DFT results

Task: estimate the r2SCAN result for Cm2Rh3Cu [R-3m, no. 166].
Answer: ΔEf with SOC -0.622 eV per atom and electronic density of states N(EF) with SO coupling 0.79 per eV per atom